Calculated properties

Calculations on rhombohedral Cs2SeN2 (space group R-3m) with PBEsol yield a CBM effective mass of 0.99 m0.

Calculations on the (001) tetragonal Fe4AlSi3 surface (space group P4/mmm) (terminated by half a layer of AlSi over 2 Fe) with r2SCAN yield a specific surface energy of 3.13 J/m2.

With r2SCAN, we obtain for rhombohedral Ho3Pt4 (space group R-3) a crystal density of 15.13 g/cm^3, an energy relative to competing phases of -9 meV/atom and a total density of states (TDOS) at EF of 0.33 per eV per atom.

Calculations on the (10-10) trigonal SrMg5P4 surface (space group P-3m1) (terminated by half a layer of SrMg over Mg2P2, from the bulk band edges) with r2SCAN yield a CBM depth below vacuum of 1.72 eV.

Calculations on a V(Ni)^{0} center in rhombohedral YNiAl4Ge2 (space group R-3m) (in the nickel-rich limit) with r2SCAN yield an E_f (unrelaxed) of 2.98 eV and a change in total magnetization of 0.0 μB.

With HSE06, we obtain for beta-MgAgSb a density of electronic states g(E) within roughly 0.2 eV on either side of the Fermi level of 0.099 states/eV per atom.

With PBEsol, with HSE06's band energies, we obtain for tetragonal Mg2CdZnS4 (space group I-42m) an acoustic phonon contribution to electron resistivity (to the nearest 5%) of 5 %, a τm (electrons) of 37 fs, an electron mobility μe along the most favorable axis, from full electron–phonon matrix elements of 280 cm2/V·s, an abs(S) at ne = 10¹⁸ cm⁻³ (same model) of 260 μV/K, an n-type density-of-states effective mass from HSE06 bands of 0.23 m0 and an in-plane (basal) mobility of electrons in a uniaxial crystal of 280 cm2/V·s.

Calculations on D03 Fe3Ga with r²SCAN+SOC yield a magnetic moment per atom of 1.92 μ_B/atom.

Calculations on hexagonal Nb4AuSnC2 (space group P-6m2) with r2SCAN yield a bandgap calculated with spin–orbit coupling (SOC) of 0.00 eV.

With HSE06, we obtain for orthorhombic TlCuSc2S4 (space group Cmcm) a theoretical smallest valence-to-conduction band separation at the same k-point of 1.53 eV, a bandgap calculated with spin–orbit coupling (SOC) of 1.26 eV and a theoretical min. direct gap (incl. SOC) of 1.52 eV.

With r²SCAN with HSE06 band edges, we obtain for a V(O) center in monoclinic LaBiO4 (space group C2/c) (on the 8f position with (x, y, z) = (0.16, 0.29, 0.66)) (remark: further charges may be stable) a no. of unpaired e⁻ (charge +2) of 0.00, a no. of unpaired e⁻ (charge +1) of 1 and a no. of unpaired e⁻ (charge 0) of 0.00.

With r2SCAN, we obtain for tetragonal Ru2ZnGa2 (space group P4/mbm) a C_abs/V of a small sphere in water (400–700 nm) of 15 μm²/μm³ and a C_abs/V of a small sphere in water (700–1350 nm) of 3.5 μm²/μm³.

Calculations on orthorhombic TiO2 (space group Pnma) with r2SCAN yield a distance between the nearest titanium and oxygen atoms of 1.79 Å.

Calculations on orthorhombic Ir3Ni (space group Pmmm) with r2SCAN yield a theoretical energy gap of 0.00 eV.

Calculations on orthorhombic VMo (space group Imma) with r2SCAN yield an average Bader charge of V of 0.59 e and an average Bader charge of Mo of -0.59 e.

Calculations on hexagonal WS2 (space group P-6m2) with r²SCAN+rVV10 yield an energy above the ground-state hull of 24 meV/atom, an atomisation energy per atom of 5.74 eV atom⁻¹, a crystal density of 6.93 g/cm^3 and an energy of formation including the spin-orbit interaction of -0.867 eV atom⁻¹. Measurements on WS2 (P63/mmc) find a cohesive energy of 5.71 eV per atom (heats of formation) and a formation enthalpy of -62 kcal/mol (298 K). Measurements on WS2 (phase not stated) find a density of 7.5 g/cm³ (hexagonal).

Calculations on orthorhombic Sb2Se3 (space group Pnma) with r²SCAN+rVV10 yield a mean atoms-in-molecules (AIM) basin volume for Sb of 26.5 Å^3 and a mean atoms-in-molecules (AIM) basin volume for Se of 32.1 Å^3.

Calculations on AlSbO4 (space group Cmmm) with r2SCAN yield a C11 of 603 GPa, a C12 of 22.2 GPa, a C13 of 101 GPa, a C22 of 366 GPa, a C23 of 179 GPa and a C33 of 505 GPa.

With r²SCAN with HSE06 band edges, we obtain for Sn on GaAs(100) (remark: this method failed a lab check: a barrier's change between two contacts on one III–V crystal; this method failed a lab check: a barrier's change between two nitrides or other such compounds on Si or Ge) an Ec − EF at the interface of 0.54 eV and an EF − Ev at the interface of 0.68 eV. Experimentally, Sn on GaAs has a Schottky barrier for electrons of 0.82 eV (300 K, n-type, highest reported value).

With r²SCAN + spin-orbit coupling, we obtain for n-type conduction in tetragonal Ag2BeSnTe4 (space group I-42m) (remark: The undoped crystal's own electrons and holes change the coefficient by 10 μV/K or more up to 10²⁰ per cm³ at 300 K, up to 10²⁰ at 600 K and up to 10²⁰ at 900 K, and the second set's often at heavier doping and lower temperature too. Those values hang on the overlap, and on giving electrons and holes the same relaxation time. r2SCAN can close a real gap) a S (600 K, doping 1e+18 cm⁻³) of -10 μV/K, a S (600 K, doping 1e+19 cm⁻³) of -14 μV/K, a S (600 K, doping 1e+20 cm⁻³) of -50 μV/K and a S (600 K, doping 1e+21 cm⁻³) of -59 μV/K.

Calculations on a neutral Cr vacancy in Nb5Cr (space group Cmmm) (24-atom cell, Cr-rich) with HSE06 (remark: doubtful: it includes the strain energy of another functional's geometry) yield an energy of formation of 1.23 eV.

With r²SCAN shifted to the HSE06 gap + spin-orbit coupling, we obtain for CsRbUO4 (space group I4mm) a n(E ⊥ c) at 589 nm of 1.90 and a nc(589 nm) of 1.91.

With r2SCAN, we obtain for cubic Ca2Ru2O7 (space group Fd-3m) a magnetic moment per atom of 0.00 μ_B/atom.

Calculations on tetragonal Sr4OSe3 (space group P4/mmm) with PBEsol yield a theoretical energy gap of 1.56 eV.